DFT results

## trigonal Cu3Rh4Ge2 (copper rhodium germanide) (space group P-3m1)
HSE06 results
unit cell volume (9 atoms): 117.1 Å³
volume per atom: 13.01 Å³